Simulation summary

| Compound | Symmetry | Case | Functional | Result |
|---|---|---|---|---|
| Ca3Ag3Zn2 | Cmcm | - | r2SCAN | energy above the ground-state hull 3 meV per atom; cohesive energy of the solid 2.52 eV/atom; D(E_F) 0.47 per eV per atom; band value of the electronic specific heat coefficient 8.88 mJ/(mol K²); ρ 5.13 g/cm3 |
| HfSeH2 | No. 160 | - | PET-OMAD-S (machine-learned potential) | entropy at 298.15 K 66.40 J/(mol K) |
| intermetallic Ag2Zn2Ga3 | No. 12 | - | r2SCAN | energy above the ground-state hull 100 meV per atom; cohesive energy of the solid 2.39 eV/atom; D(E_F) 0.26 per eV per atom; band value of the electronic specific heat coefficient 4.27 mJ/(mol K²); ρ 7.89 g/cm3 |
| intermetallic SrCo6Ga12 | No. 166 | - | r2SCAN | energy above the ground-state hull 103 meV per atom; cohesive energy of the solid 3.55 eV/atom; D(E_F) 0.49 per eV per atom; band value of the electronic specific heat coefficient 21.8 mJ/(mol K²); ρ 7.34 g/cm3 |
| rhodium tin boride Rh3SnB | No. 127 | - | r2SCAN, quasi-harmonic to first order, at constant pressure, with the electrons' part, if any | C_p(300 K) from r2SCAN 113.0 J/(mol K) |
| Mg3O2Se | No. 123 | - | PET-MAD, harmonic, at constant volume, on a structure that the potential relaxed and DFT didn't | harmonic heat capacity at 298 K by a learned potential 119.4 J/(mol K) |
| intermetallic Sr2Au4Ga3Bi | No. 115 | - | r2SCAN | energy above the ground-state hull 46 meV per atom; cohesive energy of the solid 3.39 eV/atom; D(E_F) 0.44 per eV per atom; band value of the electronic specific heat coefficient 10.5 mJ/(mol K²); ρ 9.94 g/cm3; formation energy E_f calculated with spin–orbit coupling (SOC) -0.580 eV/atom |
| intermetallic Ti4Fe2IrRh | No. 123 | - | PBEsol+DMFT | Sommerfeld coefficient 36.376 mJ/(mol K²) |
| PdCuBiSeS | Cmc21 | - | PBEsol+DMFT | Sommerfeld coefficient 7.495 mJ/(mol K²) |
| intermetallic TiCo6Sn6 | No. 191 | - | r2SCAN | energy above the ground-state hull 159 meV per atom; cohesive energy of the solid 4.00 eV/atom; D(E_F) 0.40 per eV per atom; band value of the electronic specific heat coefficient 12.3 mJ/(mol K²); ρ 8.90 g/cm3; formation energy E_f calculated with spin–orbit coupling (SOC) 0.046 eV/atom |
| intermetallic Mn7Ru | No. 139 | - | PBEsol+DMFT | Sommerfeld coefficient 61.632 mJ/(mol K²) |
| intermetallic ZrAu4 | No. 87 | - | r2SCAN | energy above the ground-state hull 14 meV per atom; cohesive energy of the solid 4.33 eV/atom; D(E_F) 0.30 per eV per atom; band value of the electronic specific heat coefficient 3.50 mJ/(mol K²); ρ 16.19 g/cm3; formation energy E_f calculated with spin–orbit coupling (SOC) -0.471 eV/atom |
| copper iridium oxide Cu4IrO4 | No. 71 | - | PET-OMat, harmonic, on a structure that the potential relaxed and DFT didn't | upper-to-lower edge frequency ratio of the lowest phonon band gap (machine-learning potential, 1 if no gap) 1.44; zero-point energy from a machine-learned potential 57.5 meV per atom; vibrational entropy at 298 K by a learned potential 224.1 J/(mol K) |
| molybdenum vanadium sulfide MoV2S6 | No. 148 | [11-20] axis strained uniaxially by +1.6% | PBEsol+DMFT | Sommerfeld coefficient 21.987 mJ/(mol K²) |
| strontium copper germanide Sr2CuGe | No. 11 | - | r2SCAN | energy above the ground-state hull 95 meV per atom; cohesive energy of the solid 3.23 eV/atom; D(E_F) 0.42 per eV per atom; band value of the electronic specific heat coefficient 3.96 mJ/(mol K²); ρ 4.43 g/cm3 |
| MnCu12Ga3 | P4/mmm | - | r2SCAN | energy above the ground-state hull 29 meV per atom; cohesive energy of the solid 3.73 eV/atom; D(E_F) 0.29 per eV per atom; band value of the electronic specific heat coefficient 10.9 mJ/(mol K²); ρ 8.73 g/cm3 |